In<sub>2</sub>Ni<sub>3</sub>Sn (space group P6/mmm) / r2SCAN / magnetic moment per formula unit 0.00 μB
HfRh<sub>2</sub>Sn (space group I4/mmm) / r2SCAN / magnetic moment per formula unit 0.00 μB
FO<sub>7</sub>Ta<sub>3</sub> (space group Cmm2) / r2SCAN+rVV10 / magnetic moment per formula unit 0.00 μB
AlGeNaO<sub>4</sub> (space group Pc) / r2SCAN / magnetic moment per formula unit 0.00 μB
FePdMg2N (space group P4/mmm) / PBEsol / magnetic moment per formula unit 0.16 μB
GdCo2Ge2 (gadolinium cobalt germanide) (space group I4/mmm, tetragonal) / MS0 / magnetic moment per formula unit 0.00 μB
HfN<sub>2</sub>Ti (space group P4/mmm) / r2SCAN / magnetic moment per formula unit 0.00 μB
F<sub>6</sub>Ni<sub>2</sub>Pb (space group P4<sub>2</sub>/mnm) / r2SCAN+U / magnetic moment per formula unit 0.00 μB